Calculated properties

* monoclinic Cs$_2$SiOSe$_2$ [C2/m]: r²SCAN+rVV10 distance to the convex hull 70 meV atom⁻¹, cohesive energy per atom 4.11 eV atom⁻¹, mass density 3.97 g/cc
* hexagonal Ta$_3$V$_2$Ga$_3$ [P6$_3$/mcm]: DFT (r2SCAN) magnetic moment per atom 0.00 μ_B/atom
* monoclinic Ca$_2$WO$_5$ [C2]: DFT (r2SCAN) (remark: signs depend on the cell's orientation) electro-optic tensor element r$_{63}$ -0.04 pm/V, electro-optic tensor element r$_{41}$ -0.01 pm/V
* rhombohedral V$_2$GaC [R-3m]: DFT (r2SCAN) nearest-neighbour V–C distance 2.01 Å, nearest-neighbour V–Ga distance 2.72 Å
* tetragonal Ba$_2$Pt$_4$AuAs$_3$ [P-4m2]: DFT (r2SCAN) reflectance at 450 nm 42 %, reflectance at 550 nm 51 %, reflectance at 633 nm 48 %, reflectance at 650 nm 46 %
* Fm-3m ScB12(110) on F-43m SiC(110): r²SCAN+rVV10 shortest nearest-neighbor distance across the interface 1.61 Å, interfacial dipole 0.429 eV
* tetragonal BaCaNi$_2$Si$_2$ [P4mm], Lu dopant on a Ba site (Lu$_\text{Ba}$), 1 in 4: PBEsol+DMFT highest long-lived on-site d-electron moment in the paramagnetic (PM) phase 0.052 Bohr magnetons, max. d-shell μ$_{inst}$ 0.977 Bohr magnetons
* monoclinic AuO [C2/c]: DFT (r2SCAN) second-order elastic constant C$_{11}$ 168 GPa, second-order elastic constant C$_{12}$ 76.5 GPa, second-order elastic constant C$_{13}$ 93.1 GPa, second-order elastic constant C$_{22}$ 58.7 GPa, second-order elastic constant C$_{23}$ 63.9 GPa, second-order elastic constant C$_{33}$ 193 GPa
* Ba2VS2Se2 [I4/mmm], on the lattice of Ba2TaS2Se2: DFT (r2SCAN) near-Fermi-level density of states (DOS, window half-width ≈ 0.2 eV) 0.561 states/eV per atom, spin polarisation in the vicinity of the Fermi level 94.83 %, largest local magnetic moment (spin contribution) 1.367 Bohr magnetons
* hexagonal Sc$_3$FeAl$_3$Ge$_2$ [P-62m]: DFT (r2SCAN) (remark: metallic, and in good metals electrons carry most of the heat) Pugh's ratio B/G 1.23, longitudinal elastic wave velocity (v$_l$) 6.88 km s⁻¹, shear sound velocity 4.29 km s⁻¹, average sound velocity 4.73 km s⁻¹, characteristic Debye temperature Θ 548 K, minimum lattice thermal conductivity κ$_{min}$ 1.3 W/(m·K)
* tetragonal WMnAl [I4mm], on the lattice of CrMnAl: hybrid DFT (HSE06) lowest zone-centre optic mode frequency (negative when imaginary) 269.8 cm^-1
* rhombohedral Ti$_3$V$_2$W(PO$_4$)$_6$ [R3]: r²SCAN+U effective mass of holes in the c direction 37 m_0
* monoclinic Sr$_2$CeSnO$_6$ [P2$_1$/c]: r²SCAN shifted to the HSE06 gap principal refractive index at 589 nm (axis inclined 16° to c) 1.99, refractive index n$_b$ at 589 nm 1.99, principal refractive index at 589 nm (19° from a) 2.00
* rhombohedral HgMg$_2$S$_2$Se [R3m]: hybrid DFT (HSE06) formation enthalpy -1.11 eV atom⁻¹
* Li2MgCdBi2 [P-4m2]: hybrid DFT (HSE06) calculated min. direct gap 0.35 eV, calculated fundamental gap including spin–orbit effects 0.00 eV
* La6ReO12 [R-3]: DFT (r2SCAN) avg. Bader charge (La) 2.13 e, avg. Bader charge (Re) 2.84 e, avg. Bader charge (O) -1.30 e